Computed values

tetragonal Ga2RuHf2 [P4/mbm] was studied in r2SCAN, where its electrons per atom (filled shells, Ga 4p) equals 2.4 and its band centre from the Fermi level (filled shells, Ga 4p) equals -2.95 eV.
Within r2SCAN+rVV10, monoclinic BeNaKI4 [P21/m] is found to have an electrons per atom (filled shells, K 3p) of 6.0, a band centre from the valence band top (filled shells, K 3p) of -13.13 eV, an electrons per atom (filled shells, I 5p) of 5.4 and a band centre from the valence band top (filled shells, I 5p) of -1.43 eV.
Within r2SCAN+U, orthorhombic MgCr2O10P2 [Fddd] is found to have an electrons per atom (filled shells, Cr 3d) of 4.0, a band centre from the Fermi level (filled shells, Cr 3d) of -3.78 eV, an electrons per atom (filled shells, P 3p) of 1.0, a band centre from the Fermi level (filled shells, P 3p) of -6.72 eV, an electrons per atom (filled shells, O 2p) of 5.0 and a band centre from the Fermi level (filled shells, O 2p) of -4.31 eV.
monoclinic Rh4La3SrO12 [Pm] was studied in r2SCAN, where its electrons per atom (filled shells, O 2p) equals 4.8 and its band centre from the Fermi level (filled shells, O 2p) equals -3.70 eV.